Task: estimate the r²SCAN+rVV10 and r²SCAN result for MgAl2Te3Se [P1, no. 1].
Answer: frequency ω of the strongest infrared-active mode 277 cm-1, infrared intensity I_IR of the strongest IR-active phonon 346 km/mol, combined IR intensity of all vibrational modes 2162 km/mol and wavenumber of the highest-lying longitudinal polar phonon 364 cm-1

Q: What does r²SCAN+U+rVV10 and HSE06 give for Cs3Fe2Br9 [P6_3/mmc, no. 194]?
A: The frequency ω of the strongest infrared-active mode is 236 cm-1, the infrared intensity I_IR of the strongest IR-active phonon is 594 km/mol, the combined IR intensity of all vibrational modes is 1306 km/mol and the wavenumber of the highest-lying longitudinal polar phonon is 256 cm-1.

Task: estimate the r²SCAN+rVV10 and r²SCAN result for AgIn2PSe2 [I-4m2, no. 119].
Answer: frequency ω of the strongest infrared-active mode 313 cm-1, infrared intensity I_IR of the strongest IR-active phonon 498 km/mol, combined IR intensity of all vibrational modes 1325 km/mol and wavenumber of the highest-lying longitudinal polar phonon 329 cm-1

Task: estimate the DFT-r2SCAN result for YbHCl [P4/nmm, no. 129].
Answer: frequency ω of the strongest infrared-active mode 868 cm-1, infrared intensity I_IR of the strongest IR-active phonon 1334 km/mol, combined IR intensity of all vibrational modes 2105 km/mol and wavenumber of the highest-lying longitudinal polar phonon 1101 cm-1